La2Ni4ZnSi3 (P-4m2) by r²SCAN → mean Bader basin volume V_Bader of La 20.0 Å³, mean Bader basin volume V_Bader of Ni 14.9 Å³, mean Bader basin volume V_Bader of Zn 13.7 Å³, mean Bader basin volume V_Bader of Si 16.6 Å³
Ti6ON (P-31c) by r²SCAN → γ (most stable face and termination) 1.97 J/m2, Φ (lowest-energy face, lowest-energy termination) 3.87 eV
CuMgNiF6 (P4_2nm) by r²SCAN+U → EFG tensor eigenvalue V_zz for Cu 31.4 ×10²¹ V/m², EFG asymmetry parameter η at the Cu site 0.21, absolute value of the nuclear quadrupole coupling constant of copper 167 MHz, max. NQR freq. (Cu) 84.2 MHz, EFG tensor eigenvalue V_zz for Mg -1.02 ×10²¹ V/m², EFG asymmetry parameter η at the Mg site 0.88
GaAl2As3 (Cc), Pm_Ga, at the chemical potential limit most favorable to the defect by r²SCAN with HSE06 band edges → ΔE_f(q = +1) with the Fermi energy at the VBM 2.78 eV, ΔE_f(q = 0) with the Fermi energy at the VBM 2.56 eV, ΔE_f(q = -1) with the Fermi energy at the VBM 4.87 eV, ΔE_f(q = -2) with the Fermi energy at the VBM 7.43 eV
Hf3NbPd2 (P4/mmm) by r²SCAN → imaginary part of the interband dielectric function at 3 eV 9.9, imaginary part of the interband dielectric function at 5 eV 11
amorphous Ge29As13Sb13Te45 by HSE (remark: a learned potential made the glass) → calculated band gap E_g excluding band-tail states 1.277 eV
Mg4Au3 (R-3m) by r²SCAN → unscreened free-electron (Drude) plasma energy 5.73 eV, minimum unscreened ħω_p over polarizations 4.61 eV, position of the lowest plasmon resonance 8.44 eV, LSPR quality factor −ε′/ε″ (λ = 633 nm) 0.84, solar absorptance of an opaque sample 25 %, daylight transmittance of a 10 nm film 21 %
Na2Tl2P2Se6 (C2/m) by r²SCAN+rVV10 → Tl 6s orbital occupancy per atom 1.9, occupied Tl 6s band center relative to the valence band maximum -4.41 eV, Tl 6p orbital occupancy per atom 1.0, P 3p orbital occupancy per atom 3.0, Se 4p orbital occupancy per atom 4.5, occupied Se 4p band center relative to the valence band maximum -2.07 eV
Cr4SnSe8 (F-43m) by r²SCAN → EFG tensor eigenvalue V_zz for Cr -1.16 ×10²¹ V/m², EFG asymmetry parameter η at the Cr site 0.00, absolute value of the nuclear quadrupole coupling constant of chromium 4.22 MHz, max. NQR freq. (Cr) 2.11 MHz, EFG tensor eigenvalue V_zz for Sn 0.00 ×10²¹ V/m²
ZnCu6Si (P-6m2) by PET-MAD-S 1.6 (machine-learned potential) → formation enthalpy -0.09 eV per atom
ScZrAg (Cmcm) by r²SCAN → spectral reflectance R(λ) at 450 nm 57 %, spectral reflectance R(λ) at 550 nm 56 %, spectral reflectance R(λ) at 633 nm 56 %, spectral reflectance R(λ) at 650 nm 57 %
ZrIrPdIn (F-43m) by r²SCAN → plasma frequency ω_p 4.63 eV, square root of the mean-square Fermi velocity 5.07 ×10⁵ m/s, product of electrical resistivity ρ and carrier mean free path λ 12.5 ×10⁻¹⁶ Ω m²
La2Ir12P7 (P-6) by r²SCAN → ρ × λ (worst axis) 37.6 ×10⁻¹⁶ Ω m²
Sc2Zr5O13 (R3) by r²SCAN → elastic constant C11 341 GPa, elastic constant C12 131 GPa, elastic constant C13 160 GPa, elastic constant C33 310 GPa, elastic constant C44 120 GPa, elastic constant C14 24.1 GPa
rutile magnesium difluoride (P4_2/mnm), (100) face, top layer F, then Mg by r²SCAN → energy of occupied surface states above the valence band maximum 0.47 eV, azimuthally averaged tensile surface stress 0.6 N/m
Fr3VOF5 (I4mm) by r²SCAN+U → electron effective mass 5.80 m_e
BaMgS2 (P21/c) by r²SCAN+rVV10 → absolute value of the nuclear quadrupole coupling constant of magnesium 4.93 MHz, max. NQR freq. (Mg) 1.40 MHz
AlGaS2Te (Pmm2), superlattice with 2/2 periodicity by HSE → mass per unit volume 3.692 g/cc, mean distance to the closest neighbouring atom 2.343 Å, lattice constant a 7.124 Å, lattice parameter b 7.126 Å, lattice constant c 10.22 Å, mean Ga–neighbor distance (4 nearest neighbors) 2.388 Å
SrVF6 (R-3m), on the lattice of BaVF6 by GGA-PBEsol → lowest q = 0 optical phonon frequency ν_opt (minus sign if imaginary) -43.78 cm^-1
Pd3S8 (R-3) by r²SCAN → (1/ρ)(dρ/dT) at 300 K 0.38 % per K, 77 K resistivity 6.0 uOhm cm, lowest 8 nm nanowire resistivity among the three axes at 300 K 64 uOhm cm, current-weighted electron mean free path at 300 K 5.0 nm, Drude scattering time τ at 300 K 8.8 fs, κ_e (Wiedemann–Franz, 300 K) 17 W/(m K)
Sr8Cu2Au (C2/m) by r²SCAN → volume per atom 43.7 A^3/atom
γ-barium metaphosphate by r²SCAN → hole effective mass at 2° from the c axis 7.0 m_e, b-axis hole mass m_h,b 14 m_e, effective mass of holes at 2° to the bc-plane normal 38 m_e
BiCu6O8Br (Fm-3m) by r²SCAN+U → energy above the convex hull 0.0 meV/atom, mass per unit volume 6.69 g/cc, E_form (SOC) -0.870 eV per atom
Mg2CrPt9 (P4/mmm) by r²SCAN → formation enthalpy -0.53 eV per atom
Nb3W5 (Im-3m) by r²SCAN (remark: metallic, and in good metals electrons carry most of the heat) → κ_e (Wiedemann–Franz, 300 K) 190 W/(m K), K/G 2.59, v_l 5.18 km s⁻¹, transverse speed of sound 2.61 km s⁻¹, average elastic wave velocity v_m 2.93 km s⁻¹, Debye temperature 343 K, κ_ph,min 0.89 W/(m K)
bixbyite indium sesquioxide (Ia-3) by r²SCANh → formation enthalpy -1.85 eV per atom; vs lab value: formation enthalpy = -926 kJ/mol (bixbyite)
HfZrTiPd4As4 (Pm) by r²SCAN → elastic constant C11 182 GPa, elastic constant C12 106 GPa, elastic constant C13 90.1 GPa, elastic constant C22 198 GPa, elastic constant C23 110 GPa, elastic constant C33 246 GPa
Y5ZnTe4 (I4/m) by r²SCAN+rVV10 → plasma frequency ω_p 2.37 eV, square root of the mean-square Fermi velocity 4.36 ×10⁵ m/s, product of electrical resistivity ρ and carrier mean free path λ 40.2 ×10⁻¹⁶ Ω m², lowest Drude plasma frequency 2.29 eV, maximum Drude plasma frequency 2.53 eV, ρλ product along the best axis 33.7 ×10⁻¹⁶ Ω m²
ScMgIn (P3m1) by r²SCAN → volume-normalised absorption cross-section of a small spherical particle in water over 400–700 nm 15 μm²/μm³, volume-normalised absorption cross-section of a small spherical particle in water over 700–1350 nm 5.2 μm²/μm³
ordered Mg0.5Zn0.5O (P4/mmm) by PBEsol on HSE06 bands with spin–orbit coupling (remark: doubtful) → spherically averaged electron mobility μ_n (300 K) 318.4 cm² V⁻¹ s⁻¹, ab-plane electron mobility μ_e at T = 300 K 319.0 cm² V⁻¹ s⁻¹, electron mobility μ_e in the c direction at 300 K 317.1 cm² V⁻¹ s⁻¹
calcium difluoride (Fm-3m), holes by r²SCAN with spin–orbit coupling → highest power factor normalised by the relaxation time at 300 K 39 ×10¹⁰ W/(m K² s), highest power factor normalised by the relaxation time at 600 K 76 ×10¹⁰ W/(m K² s), highest power factor normalised by the relaxation time at 900 K 99 ×10¹⁰ W/(m K² s)
CrNiB (C2/m) by r²SCAN with spin–orbit coupling → orbital magnetic moment of nickel with spins along the b axis 0.007 μ_B